First-principles data

| crystal | space group | theory | remark | result | experimental value |
|---|---|---|---|---|---|
| rhombohedral Sc8CO3N3 | R-3m | r2SCAN meta-GGA | - | energy above hull 15 meV/atom; cohesive energy 6.53 eV/atom; states at Fermi level 0.31 per eV per atom; unenhanced Sommerfeld coefficient 10.8 mJ/(mol K²); density 4.18 g/cm³ | - |
| cubic nickel(II) sulfide (NiS) | Fm-3m | PBEsol+DMFT | - | electronic heat capacity coefficient γ 4.292 mJ/(mol K²) | NiS (nickel arsenide structure, P63/mmc): Sommerfeld coefficient = 7.12 mJ/(mol K²) (metallic phase stabilised by non-stoichiometry) |
| Ta3V2Al6 | Cmmm | PBEsol+DMFT | - | electronic heat capacity coefficient γ 19.18 mJ/(mol K²) | - |
| triclinic V3W3Cr | P-1 | r2SCAN meta-GGA | - | energy above hull 64 meV/atom; cohesive energy 5.92 eV/atom; states at Fermi level 0.69 per eV per atom; unenhanced Sommerfeld coefficient 11.41 mJ/(mol K²); density 12.7 g/cm³; formation energy with spin-orbit coupling 0.003 eV/atom | - |
| Ta4MoFe | P4/mmm | r2SCAN meta-GGA | - | energy above hull 17 meV/atom; cohesive energy 7.12 eV/atom; states at Fermi level 0.57 per eV per atom; unenhanced Sommerfeld coefficient 8.04 mJ/(mol K²); density 14.8 g/cm³; formation energy with spin-orbit coupling -0.108 eV/atom | - |
| monoclinic Cs2BeI5 | Cm | r2SCAN+rVV10 | - | energy above hull 77 meV/atom; cohesive energy 2.70 eV/atom; states at Fermi level 0.07 per eV per atom; unenhanced Sommerfeld coefficient 1.36 mJ/(mol K²); density 4.11 g/cm³; formation energy with spin-orbit coupling -1.101 eV/atom | - |
| YPa2S3 | I4/mmm | r2SCAN meta-GGA | - | energy above hull 0.0 meV/atom; cohesive energy 6.20 eV/atom; states at Fermi level 1.25 per eV per atom; unenhanced Sommerfeld coefficient 17.70 mJ/(mol K²); density 8.57 g/cm³; formation energy with spin-orbit coupling -1.926 eV/atom | - |
| cubic ordered Hf0.25Zr0.75C | Pm-3m | r2SCAN meta-GGA | - | isochoric heat capacity (50 K) 4.0 J/(mol K); isochoric heat capacity (100 K) 14.0 J/(mol K); isochoric heat capacity (200 K) 29.2 J/(mol K); isochoric heat capacity (298 K) 37.6 J/(mol K); isochoric heat capacity (600 K) 46.2 J/(mol K); isochoric heat capacity (1000 K) 48.4 J/(mol K) | - |
| melt-quenched amorphous Ti55Ta30Cu15 | - | r2SCAN meta-GGA | a learned potential made the glass; some cells are partly ordered | vibrational entropy at 300 K 4.23 k_B per atom; zero-point energy 30.0 meV/atom | - |
| La8CuSn2 | C2/m | r2SCAN meta-GGA | - | energy above hull 32 meV/atom; cohesive energy 4.21 eV/atom; states at Fermi level 0.96 per eV per atom; unenhanced Sommerfeld coefficient 25.0 mJ/(mol K²); density 6.61 g/cm³; formation energy with spin-orbit coupling -0.405 eV/atom | - |
| Ba2OTe | P4/nmm | GGA-PBEsol | - | entropy at 298.15 K 170.12 J/(mol K) | - |
| Ti8Mo2NiPt | I4/mmm | PBEsol+DMFT | - | electronic heat capacity coefficient γ 42.79 mJ/(mol K²) | - |
| cubic dizirconium carbide (Zr2C) | - | r2SCAN meta-GGA | - | energy above hull 0.0 meV/atom; cohesive energy 7.07 eV/atom; states at Fermi level 0.29 per eV per atom; unenhanced Sommerfeld coefficient 2.04 mJ/(mol K²); density 6.16 g/cm³ | - |
| tetragonal Y2Ni3RhAs4 | P-4m2 | r2SCAN meta-GGA | - | energy above hull 72 meV/atom; cohesive energy 4.78 eV/atom; states at Fermi level 0.41 per eV per atom; unenhanced Sommerfeld coefficient 9.8 mJ/(mol K²); density 7.69 g/cm³ | - |
| triclinic PdClF3 | P1 | r2SCAN+rVV10 | - | energy above hull 83 meV/atom; cohesive energy 2.84 eV/atom; states at Fermi level 0.27 per eV per atom; unenhanced Sommerfeld coefficient 3.15 mJ/(mol K²); density 3.79 g/cm³ | - |
| cubic Y4RuAl12 | Im-3m | r2SCAN meta-GGA | - | energy above hull 46 meV/atom; cohesive energy 4.40 eV/atom; states at Fermi level 0.43 per eV per atom; unenhanced Sommerfeld coefficient 17.2 mJ/(mol K²); density 4.05 g/cm³ | - |